Calculated properties

Within r²SCAN, tetragonal Y2Pd2In [P4/mbm] is found to have a magnetic moment per formula unit of 0.00 μB.
Within HSEsol, hexagonal RbZnP [P6_3/mmc] is found to have a magnetic moment per formula unit of 0.00 μB.
Within r2SCAN+D4, CuAuCl4 [C2/c] is found to have a magnetic moment per formula unit of 0.00 μB.
Within r2SCAN+rVV10, hexagonal Cs2BiCuCl6 [P6_3mc] is found to have a magnetic moment per formula unit of 0.00 μB.
Within HSE06, orthorhombic Bi2ZrO5 [Pnma] is found to have a magnetic moment per formula unit of 0.00 μB.
Within HSE06, tetragonal Be8Se3S5 [P-4] is found to have a magnetic moment per formula unit of 0.00 μB.
orthorhombic Ti6MoFe5 [Immm] was studied in r²SCAN, where its magnetic moment per formula unit equals 2.24 μB.
Within r2SCAN+rVV10, tetragonal Ba2CaBi2 [I-42d] is found to have a magnetic moment per formula unit of 0.00 μB.
Within PBEsol, tetragonal CoPtNi6 [P4/mmm] (remark: another spin order may be lower) is found to have a magnetic moment per formula unit of 5.72 μB.
trigonal CuGeO2 [P3m1] was studied in LDA, where its magnetic moment per formula unit equals 0.00 μB.
Within LAK, orthorhombic Hf2CoPt3Si4 [C222] (remark: another spin order may be lower) is found to have a magnetic moment per formula unit of 1.14 μB.
Within r2SCAN+rVV10, orthorhombic Cs2AgBr3 [Pnma] is found to have a magnetic moment per formula unit of 0.00 μB.
IrAsTe [P213] was studied in r²SCAN, where its magnetic moment per formula unit equals 0.00 μB.
Within r²SCAN, orthorhombic GdOS [Cmce] is found to have a magnetic moment per formula unit of 0.00 μB.
Within r²SCAN, orthorhombic NaAlO2 [Pna2_1] is found to have a magnetic moment per formula unit of 0.00 μB.
tetragonal Hf4ZrCo5 [P4/mmm] was studied in r²SCAN, where its magnetic moment per formula unit equals 4.88 μB.